## ordered SrSe$_{0.5}$Te$_{0.5}$ (R$\bar{3}$m, no. 166)
PET-OMAD-S (machine-learned potential) results
bulk modulus: 35 GPa

## P4mm BaTiO3(100) on Fd-3m Ge(100)
r²SCAN+rVV10 results
shortest distance across: 1.97 Å
interface dipole: -0.35 eV

## β-Ga2O3 (C2/m), C on O's site next to N on O's site
PBE0 results
metastable transition level above valence band (+3/+2): 2.79 eV
metastable transition level above valence band (+2/+1): 2.80 eV

## Pt$_{3}$B (platinum boride) (Imm2, no. 44)
DFT-r2SCAN results
energy of formation: -0.18 eV per atom

## SrMgNI (P$\bar{3}$m1, no. 164)
TM results
volume: 21.7 Å³ per atom

## ordered Hf$_{0.5}$Zr$_{0.5}$As$_{0.5}$P$_{0.5}$ (P$\bar{6}$m2, no. 187)
DFT-r2SCAN results
resistivity at 300 K: 26.4 μΩ cm

## Sr$_{2}$ScWO$_{6}$ (strontium scandium tungsten oxide) (R$\bar{3}$, no. 148)
r²SCAN+U results
sizes of spin moments (with spin-orbit coupling, W): 0.40 μB

## hexagonal MoC (10$\bar{1}$0) on a tetragonal RbAgO (110) substrate
r²SCAN+rVV10 results
remark: this method failed a lab check: work of separation
work of separation: 0.737 J/m²

## NaLiSi2O5·2H2O (C2/c)
DFT-r2SCAN results
remark: without LO-TO splitting
top optical phonon: 3612 cm⁻¹

## cubic GaAs
r²SCAN-L results
lattice constant a: 5.693 Å
lab value: a = 5.65 Å (300 K)

## Ba$_{2}$Ir$_{2}$Sn$_{2}$B (barium iridium tin boride) (C2/m, no. 12)
DFT-r2SCAN results
elastic constant (C44): 26.2 GPa
elastic constant (C55): 18.6 GPa
elastic constant (C66): 21.5 GPa
elastic constant (C15): -2.6 GPa
elastic constant (C25): 3.1 GPa
elastic constant (C35): -12.3 GPa

## rhombohedral BiAlO$_{3}$ (R3c, no. 161), CB electrons
HSE06 with spin–orbit coupling results
Seebeck coefficient at 600 K (doping 1e+18 per cm³): -576 μV/K
Seebeck coefficient at 600 K (doping 1e+19 per cm³): -379 μV/K
Seebeck coefficient at 600 K (doping 1e+20 per cm³): -190 μV/K
Seebeck coefficient at 600 K (doping 1e+21 per cm³): -58 μV/K

## 1T-SnSe$_{2}$ (P$\bar{3}$m1, no. 164), at T = 300 K
r²SCAN+rVV10 results
frequency below which heat is carried (50%): 53 cm-1
frequency below which heat is carried (90%): 117 cm-1

## KInSi$_{2}$O$_{6}$ (C2/c, no. 15)
DFT-r2SCAN results
electron mass (at 4° from the normal to the bc plane): 0.43 m_e
electron mass (along b): 0.44 m_e
electron mass (at 4° from c): 0.52 m_e

## VFe2Ni (P4/mmm), neutral H interstitial, 32-atom cell, from the pure elements
MACE-MPA-0 (machine-learned potential) results
defect formation energy: 0.03 eV

## Na$_{2}$MnSnI$_{6}$ (sodium manganese tin iodide) (R3, no. 146)
r²SCAN+U+rVV10 results
distance to the next valence band of its spin: 0.10 eV